| Formula | Symmetry | Method | Result |
|---|---|---|---|
| Ni2CrTaO6 | R3 | DFT (r2SCAN) | volume of the conventional unit cell (hexagonal axes, 30 atoms) 306.3 Å³ |
| Mn2Be3Ga | R-3m | DFT (r2SCAN) | volume of the conventional unit cell (hexagonal axes, Z = 3) 193.9 Å³ |
| LiAgSiS3 | Cc | hybrid DFT (HSE06) | volume of the conventional unit cell (24 atoms) 493.4 Å³ |
| cubic Ca2Sn | Fm-3m | hybrid DFT (HSE06) | volume of the conventional unit cell 433.0 Å³; number of formula units Z 4 |
| Mn4Ru8Sb3As | Pm-3m | DFT-PBEsol | volume of the conventional unit cell (16 atoms) 228.2 Å³; volume per atom 14.26 Å³ |
| Na5NdW4O16 | I4_1/a | DFT (r2SCAN) | volume of the conventional unit cell (104 atoms) 1524 Å³; volume per atom 14.65 Å³ |
| C19H16F4O | P-1 | r2SCAN+rVV10 | volume of the conventional unit cell 763.2 Å³; number of atoms in the cell 80; volume per atom 9.540 Å³ |
| Hf3Sn2O10 | R-3m | DFT-PBEsol | volume of the conventional unit cell (hexagonal axes) 483.5 Å³; number of atoms in the cell 45; volume per atom 10.74 Å³ |
| InGa3Sb3As | Cm | PET-OMat-S (machine-learned potential) | volume of the conventional unit cell 478.3 Å³; number of formula units Z 2 |
| Nb6W5Ni | Immm | DFT-PBEsol | volume of the conventional unit cell 387.9 Å³; number of formula units Z 2 |
| Ga5P4Sb | Cm | GFN1-xTB (tight binding) | volume of the conventional unit cell 471.7 Å³; number of formula units Z 2 |
| Dy5Si3C | P6_3/mcm | DFT (r2SCAN) | volume of the conventional unit cell 396.0 Å³; number of formula units Z 2 |